Sr₇Hf(BO₃)₆ (space group No. 148) | DFT-r2SCAN | second-order elastic constant C11 86.7 GPa | second-order elastic constant C12 15.1 GPa | second-order elastic constant C13 18.9 GPa | second-order elastic constant C33 107 GPa | second-order elastic constant C44 44.1 GPa | second-order elastic constant C14 -6.8 GPa
HfZrTiRh (space group No. 44) | DFT-r2SCAN | second-order elastic constant C44 66.8 GPa | second-order elastic constant C55 47.0 GPa | second-order elastic constant C66 49.6 GPa
Co₂Ge₃O₈ (space group No. 12) | r2SCAN+U | second-order elastic constant C44 91.5 GPa | second-order elastic constant C55 50.3 GPa | second-order elastic constant C66 30.4 GPa | second-order elastic constant C15 32.4 GPa | second-order elastic constant C25 -10.6 GPa | second-order elastic constant C35 -48.0 GPa
NiPtGe₂ (space group No. 11) | DFT-r2SCAN | second-order elastic constant C44 57.8 GPa | second-order elastic constant C55 102 GPa | second-order elastic constant C66 91.1 GPa | second-order elastic constant C15 -1.9 GPa | second-order elastic constant C25 -11.4 GPa | second-order elastic constant C35 -2.1 GPa
Sr₅Bi₃O₁₂ (space group No. 2) | DFT-r2SCAN | second-order elastic constant C45 -1.8 GPa | second-order elastic constant C46 -2.5 GPa | second-order elastic constant C56 1.9 GPa
NdCr₄Al₈ (space group No. 139) | DFT-r2SCAN | second-order elastic constant C11 228 GPa | second-order elastic constant C12 28.9 GPa | second-order elastic constant C13 41.3 GPa | second-order elastic constant C33 184 GPa | second-order elastic constant C44 87.8 GPa | second-order elastic constant C66 72.0 GPa
C₆H₁₀N₈S₂ (space group No. 15) | r2SCAN+rVV10 | second-order elastic constant C44 8.3 GPa | second-order elastic constant C55 14.2 GPa | second-order elastic constant C66 5.9 GPa | second-order elastic constant C15 5.0 GPa | second-order elastic constant C25 4.7 GPa | second-order elastic constant C35 4.8 GPa
Bi11Sb (space group Cm) | r2SCAN+rVV10 | second-order elastic constant C11 78.2 GPa | second-order elastic constant C12 28.0 GPa | second-order elastic constant C13 24.2 GPa | second-order elastic constant C22 78.7 GPa | second-order elastic constant C23 23.8 GPa | second-order elastic constant C33 34.1 GPa
Sr₂AuGe (space group No. 11) | DFT-r2SCAN | second-order elastic constant C46 0.7 GPa
Ti2NiPd6 (space group Fmmm) | DFT-r2SCAN | second-order elastic constant C44 67.8 GPa | second-order elastic constant C55 92.9 GPa | second-order elastic constant C66 82.7 GPa
Ca₅Ge₂Bi (space group No. 140) | DFT-r2SCAN | second-order elastic constant C11 88.3 GPa | second-order elastic constant C12 20.9 GPa | second-order elastic constant C13 22.5 GPa | second-order elastic constant C33 63.2 GPa | second-order elastic constant C44 34.3 GPa | second-order elastic constant C66 37.4 GPa
Mg₂NiSi₂ (space group No. 12) | DFT-r2SCAN | second-order elastic constant C46 11.9 GPa
C₄H₄ILiO₅ (space group No. 14) | r2SCAN+rVV10 | second-order elastic constant C44 7.3 GPa | second-order elastic constant C55 10.5 GPa | second-order elastic constant C66 1.6 GPa | second-order elastic constant C15 -0.3 GPa | second-order elastic constant C25 4.7 GPa | second-order elastic constant C35 -20.6 GPa
half-Heusler CePdBi | r2SCAN+rVV10 and HSE06 | second-order elastic constant C11 140 GPa | second-order elastic constant C12 51.3 GPa | second-order elastic constant C44 32.5 GPa
bcc antimony | r2SCAN+rVV10 | second-order elastic constant C11 97.4 GPa | second-order elastic constant C12 52.1 GPa | second-order elastic constant C44 20.9 GPa
C8H12BrN3O3S (space group P21) | r2SCAN+rVV10 | second-order elastic constant C44 6.3 GPa | second-order elastic constant C55 9.2 GPa | second-order elastic constant C66 7.9 GPa | second-order elastic constant C15 -3.4 GPa | second-order elastic constant C25 -5.9 GPa | second-order elastic constant C35 -0.3 GPa